First-principles data

sodium lithium uranium chloride (NaLiUCl$_{6}$) (P$\bar{3}$1c) by r²SCAN+U -> μ$_{0M}$ 0.098 T